First-principles data

Compound	Space group	Theory	Remark	Net magnetic moment [μB per formula unit]
tetragonal Y2ZrGe2	#127	r2SCAN	the magnetic order is undecided	0.00
monoclinic SiTeO5	#14	r2SCAN+rVV10	-	0.00
Mn5ZnO8	F-43m	r2SCAN	another spin order may be lower	21.0
triclinic GdHf3Ti8O23F	#1	r2SCAN	the magnetic order is undecided	7.00